Computed values

DFT-r2SCAN gives cubic calcium indate (space group Fd-3m) (-1.2% biaxial strain in the (001) plane) a calculated direct gap E_g,dir of 2.634 eV. Experimentally, unstrained CaIn2O4 (Pnma) has a band gap of 3.2 eV (powder, approximate, RuO2-loaded photocatalyst).
DFT-HSE06 predicts that monoclinic In2ZnAg2S5(010) surface (space group Cm) (6.0 Å film) has a calculated direct gap E_g,dir of 1.007 eV.